Computed values

Within r2SCAN+rVV10, CsPb2BiBr8 (space group P2/m) is found to have a cell volume per atom of 38.3 Å³ per atom. Ce2GaNbN5 (space group Cmc2_1) was studied in hybrid DFT (HSE06), where its calculated lowest direct bandgap equals 0.30 eV. As 3d in InGa7As8 (space group F-43m) (reference: arsenic, in space group 166) was studied in DFT (r2SCAN), where its core-electron binding energy (CEBE) measured from the VB top equals 40.45 eV, its chemical shift of the core level equals -1.25 eV, its initial-state shift equals -1.52 eV and its final-state contribution to the core-level shift equals 0.27 eV. Ru3Sn7 (space group Im-3m) was studied in DFT (PBE), where its formation energy from the elements equals -0.18 eV atom⁻¹.